1. Ag2HgSiO4 in I-42m: SevenNet-0 (machine-learned potential) volume of the conventional unit cell (Z = 2) 241.8 Å³, volume per atom 15.11 Å³
2. Sc2Ge2S7 in C2/m: MACE-MPA-0 (machine-learned potential) unit cell volume (Z = 2) 527.4 Å³
3. ZrTiO4 in P2_1/m: PBEsol unit cell volume 223.2 Å³, number of atoms in the cell 12
4. Mn2BiCl in P3m1: PBE volume of the conventional unit cell (4 atoms) 95.34 Å³
5. LaPaO4 in R-3m: r²SCAN unit cell volume (hexagonal axes, 18 atoms) 254.7 Å³
6. Zn2Fe6S11 in C2: r²SCAN cell volume 786.2 Å³, number of atoms in the cell 38
7. HfCuGa in Pnma: SevenNet-0 (machine-learned potential) unit cell volume 194.3 Å³, number of atoms in the cell 12
8. ferroelectric KH2PO4: r²SCAN cell volume V 775.0 Å³, number of atoms in the cell 64